DFT (PBEsol) predicts that SnNb2O6 (C2/c) has a unit cell volume (Z = 4) of 464.0 Å³.
DFT (PBEsol) predicts that YbScRh2Te2 (P-4m2) has a unit cell volume (6 atoms) of 125.8 Å³.
DFT (PBEsol) gives Na2SrMnP2O8 (P-3m1) a unit cell volume (14 atoms) of 168.8 Å³.
DFT (PBEsol) predicts that La3Sb2Te (P-3m1) has a unit cell volume of 199.9 Å³ and a number of formula units Z of 1.
SevenNet-0 (machine-learned potential) predicts that Pb2ZrRuO6 (R3m) has a unit cell volume (hexagonal axes, Z = 3) of 417.5 Å³ and a volume per atom of 13.92 Å³.
HSE06+D3 predicts that Bi2SnTe4 (R-3m) has a unit cell volume (hexagonal axes) of 678.7 Å³ and a number of atoms in the cell of 21.
MACE-MPA-0 (machine-learned potential) predicts that In3Ga2P3As2 (R3m) has a unit cell volume (hexagonal axes) of 765.2 Å³ and a number of atoms in the cell of 30.
MACE-MPA-0 (machine-learned potential) gives CuAuLi8 (I41/a) a unit cell volume (40 atoms) of 655.7 Å³.
DFT (LDA) predicts that K2SiO3 (Cmcm) has a unit cell volume of 317.3 Å³ and a number of atoms in the cell of 24.
DFT (r2SCAN) predicts that skutterudite SrRu4Sb12 has a unit cell volume (34 atoms) of 820.4 Å³.
MACE-MPA-0 (machine-learned potential) gives TaRuCu4 (F-43m) a unit cell volume (24 atoms) of 304.6 Å³.
PET-OMat-S (machine-learned potential) gives alpha-Ge3N4 a unit cell volume of 357.6 Å³, a number of atoms in the cell of 28 and a volume per atom of 12.77 Å³.